First-principles data

We ran HSE06 on La2GaFeO6 (space group R-3) (remark: not the ground state) and found that its volume of the conventional unit cell (hexagonal axes) is 357.9 Å³, its number of formula units Z is 3 and its volume per atom is 11.93 Å³. We ran r2SCAN on β-LuBO3 and found that its volume of the conventional unit cell (hexagonal axes) is 340.5 Å³, its number of formula units Z is 6 and its volume per atom is 11.35 Å³. We ran r²SCAN+rVV10 on BaSrPdIn (space group R3m, No. 160) and found that its volume of the conventional unit cell (hexagonal axes) is 465.0 Å³ and its number of formula units Z is 3. When UCu4Si2 (space group Cmmm) is calculated with r2SCAN, the volume of the conventional unit cell (14 atoms) is 204.3 Å³. We ran PBEsol on chalcopyrite-type ZnSiP2 and found that its volume of the conventional unit cell (16 atoms) is 298.9 Å³. We ran SevenNet-l3i5 (machine-learned potential) on NbVInC (space group P-3m1, No. 164) and found that its volume of the conventional unit cell is 119.1 Å³ and its number of atoms in the cell is 8. When V2As (space group I4/mmm) is calculated with r2SCAN, the volume of the conventional unit cell (12 atoms) is 174.6 Å³. When YOF (space group P21/c, No. 14) is calculated with HSE06, the volume of the conventional unit cell is 169.9 Å³, the number of formula units Z is 4 and the volume per atom is 14.15 Å³. When LiMnCl4 (space group P-1, No. 2) is calculated with r²SCAN+U+rVV10, the volume of the conventional unit cell is 127.7 Å³ and the number of formula units Z is 1. We ran r²SCAN+D3(BJ)-ATM on In6P3SbAs2 (space group Cm, No. 8) and found that its volume of the conventional unit cell is 666.5 Å³ and its number of atoms in the cell is 24. We ran MACE-MPA-0 (machine-learned potential) on EuZn2P2 (space group P-3m1, No. 164) and found that its volume of the conventional unit cell is 99.16 Å³, its number of formula units Z is 1 and its volume per atom is 19.83 Å³. When PbCdSSe (space group P3m1, No. 156) is calculated with LDA, the volume of the conventional unit cell is 122.5 Å³ and the number of formula units Z is 1. When CrAu2 (space group Fmmm, No. 69) is calculated with PBEsol, the volume of the conventional unit cell is 190.9 Å³ and the number of formula units Z is 4. We ran PET-OMat-S (machine-learned potential) on MgYIr2Ga2 (space group P-3m1, No. 164) and found that its volume of the conventional unit cell (6 atoms) is 107.6 Å³. When P2S3 (space group C2/m, No. 12) is calculated with r²SCAN+rVV10, the volume of the conventional unit cell is 404.4 Å³ and the number of atoms in the cell is 20. When Mg3HgTeSe3 (space group Ima2, No. 46) is calculated with PBEsol, the volume of the conventional unit cell (32 atoms) is 909.1 Å³. When TiMnPt2 (space group I4/mmm, No. 139) is calculated with PBEsol, the volume of the conventional unit cell is 114.9 Å³ and the number of formula units Z is 2. We ran r2SCAN on Ti7Ni3 (space group P4/mmm, No. 123) and found that its volume of the conventional unit cell (Z = 1) is 147.1 Å³ and its volume per atom is 14.71 Å³. When BaRhRuSn2 (space group P4/nmm, No. 129) is calculated with PBEsol, the volume of the conventional unit cell is 226.6 Å³ and the number of atoms in the cell is 10. We ran HSE06+D3(BJ) on HfSnSSe3 (space group Cm, No. 8) and found that its volume of the conventional unit cell is 283.4 Å³ and its number of formula units Z is 2. When Ta2WCu (space group P4/mmm, No. 123) is calculated with PBEsol, the volume of the conventional unit cell (Z = 1) is 62.61 Å³. When ScTi2CrO6 (space group R3, No. 146) is calculated with SevenNet-0 (machine-learned potential), the volume of the conventional unit cell (hexagonal axes) is 335.3 Å³, the number of atoms in the cell is 30 and the volume per atom is 11.18 Å³. When ScFeAl (space group Cmcm) is calculated with r2SCAN, the volume of the conventional unit cell (Z = 8) is 388.6 Å³ and the volume per atom is 16.19 Å³. When Zr2B2Bi (space group P-6m2, No. 187) is calculated with r2SCAN, the volume of the conventional unit cell is 78.40 Å³ and the number of atoms in the cell is 5. When CuAsS2 (space group Pnma) is calculated with r2SCAN, the volume of the conventional unit cell (16 atoms) is 312.0 Å³. We ran HSE06 on Ba2LaAs2Br (space group P-3m1) and found that its volume of the conventional unit cell is 212.0 Å³ and its number of atoms in the cell is 6. We ran r2SCAN on K4CePa3N8 (space group R-3m, No. 166) and found that its volume of the conventional unit cell (hexagonal axes) is 857.3 Å³ and its number of atoms in the cell is 48. When Sr32NbV7N32 (space group P1) is calculated with r2SCAN, the volume of the conventional unit cell is 1351 Å³ and the number of formula units Z is 1. We ran B3PW91 on Tl2LiAgIBrCl2 (space group Pmm2, No. 25) and found that its volume of the conventional unit cell is 250.4 Å³, its number of atoms in the cell is 8 and its volume per atom is 31.30 Å³. We ran vdW-DF3-opt1 on InBiO4 (space group Cmmm) and found that its volume of the conventional unit cell (Z = 2) is 163.1 Å³. When NaLi2NpBr6 (space group R3, No. 146) is calculated with r²SCAN+U, the volume of the conventional unit cell (hexagonal axes) is 858.6 Å³ and the number of formula units Z is 3. When NaLiTe (space group Pnma, No. 62) is calculated with PET-OMat-S (machine-learned potential), the volume of the conventional unit cell (12 atoms) is 297.2 Å³.